DFT results

Bi2NiTiO6 in No. 7 | r2SCAN+U | net spin moment: 0.00 μB per atom
HfZrNi2 in No. 38 | PBEsol | net spin moment: 0.00 μB per atom